| Compound | Symmetry | Method | Result |
|---|---|---|---|
| Sc$_{2}$W$_{2}$C$_{3}$N | R$\bar{3}$m, #166 | r²SCAN | volume of the conventional unit cell (hexagonal axes) 260.9 Å³; number of formula units Z 3 |
| NaBa2Fe2N3 | C2/c | PBEsol | volume of the unit cell (Z = 4) 548.9 Å³ |
| In2NAs | P-4m2 | PBEsol | cell volume V (Z = 1) 84.59 Å³ |
| Cd$_{4}$Se$_{3}$Te | Pm, #6 | PBEsol | volume of the conventional unit cell 236.6 Å³; number of formula units Z 1; volume per atom 29.57 Å³ |
| SrAuAs | P6$_{3}$/mmc, #194 | HSEsol | cell volume 144.1 Å³; number of atoms in the cell 6; volume per atom 24.01 Å³ |
| CaCu5-type LaNi$_{5}$ | P6/mmm, #191 | PBEsol | unit cell volume (6 atoms) 81.95 Å³; volume per atom 13.66 Å³ |
| Y$_{3}$OsZn$_{2}$ | P4/mmm, #123 | r²SCAN | cell volume 130.0 Å³; number of formula units Z 1 |
| Sr5VSb4 | P1 | r²SCAN | conventional cell volume (60 atoms) 2043 Å³; volume per atom 34.05 Å³ |
| RbAuPSeS$_{2}$ | C2/m, #12 | r²SCAN+rVV10 | volume of the conventional unit cell (24 atoms) 618.7 Å³; volume per atom 25.78 Å³ |
| Mn$_{2}$Au$_{2}$SnSb | P$\bar{4}$m2, #115 | r²SCAN | volume of the unit cell 130.0 Å³; number of atoms in the cell 6; volume per atom 21.66 Å³ |
| cubic GaP | - | PBE | unit cell volume 166.7 Å³; number of formula units Z 4 |
| A15 Mo3Pt | Pm-3n | EAM (force field) | conventional cell volume 128.3 Å³; number of atoms in the cell 8 |